Calculated properties

## ordered In0.75Ga0.25As0.5Sb0.5 in #25, +3% (001) biaxial strain
PET-OMat-S (machine-learned potential) results
energy relative to the unstrained cell: 10.10 meV/atom
mean in-plane stress, positive in tension: 1.671 GPa